| Formula | Symmetry | Theory | Result |
|---|---|---|---|
| KTaOCl₄ | #5 | r²SCAN | shear modulus 11 GPa; elastic modulus (E) 26 GPa |
| YZr | #63 | r²SCAN | shear modulus 35.6 GPa; elastic modulus (E) 88.9 GPa; Poisson's ratio 0.25; density ρ 5.36 g/cc; bulk modulus 58.7 GPa; universal anisotropy 0.23 |
| W3Ni2N | P4132 | r²SCAN | shear modulus 170 GPa; elastic modulus (E) 435 GPa; Poisson's ratio 0.28; density ρ 15.6 g/cc; bulk modulus 327 GPa; universal anisotropy 0.09 |
| Sc₉Al₃O₂ | #164 | r²SCAN | shear modulus 58 GPa; elastic modulus (E) 143 GPa |
| Mo₃Si₄ | #139 | r²SCAN | shear modulus 176 GPa; elastic modulus (E) 420 GPa; Poisson's ratio 0.19; density ρ 6.94 g/cc; bulk modulus 227 GPa; universal anisotropy 0.29 |
| Ni₃Zn | #139 | r²SCAN | shear modulus 80.1 GPa; elastic modulus (E) 211 GPa; Poisson's ratio 0.32; density ρ 9.09 g/cc; bulk modulus 192 GPa; universal anisotropy 1.4 |
| RaO | #225 | r²SCAN | shear modulus 32.3 GPa; elastic modulus (E) 83.5 GPa; Poisson's ratio 0.29; density ρ 8.54 g/cc; bulk modulus 67.5 GPa; universal anisotropy 0.05 |
| Nd₂MgO₄ | #62 | r²SCAN | shear modulus 50 GPa; elastic modulus (E) 125 GPa |